r2SCAN meta-GGA gives Au3Er (Pmmn) a mean Bader charge (Er) of 1.78 e and a mean Bader charge (Au) of -0.59 e. r2SCAN meta-GGA gives V2RuGa (Immm) a mean interband ε2 from 800 to 2500 nm of 41. r2SCAN meta-GGA gives ZnRh4Sc2Y (R-3m) a volume of 16.5 Å³/atom. HSE06 hybrid DFT predicts that Mg on In's site next to Si on In's site in zinc-blende InP (F-43m) has a net spin moment (charge 0) of 0 μB. r2SCAN meta-GGA gives Zn3Rb2SiP4 (C222) an electron density of states mass of 0.84 m_e, an effective density of conduction states at 300 K of 1.9e+19 per cm³, a distance to the next conduction band of 0.88 eV, a hole mass of 0.77 m_e, a hole density of states mass of 2.0 m_e and an effective density of valence states at 300 K of 7e+19 per cm³. r²SCAN+rVV10 with HSE06 band edges gives R-3m KNdTe2(0001) on F-43m InP(111)B, fit 2 (remark: 4f levels left out) a valence offset (film less substrate) of -0.0847 eV and a conduction offset (film less substrate) of 0.122 eV. r2SCAN meta-GGA predicts that indium incorporated on the copper sublattice in chalcopyrite AlCuSe2 (I-42d) (1 out of 10) has a substitution energy of 1.70 eV. PET-OMat-S (machine-learned potential) predicts that AuCuBa4Sb2 (P4/mmm) has a lowest optical phonon at the zone centre (negative if imaginary) of 32.88 cm⁻¹.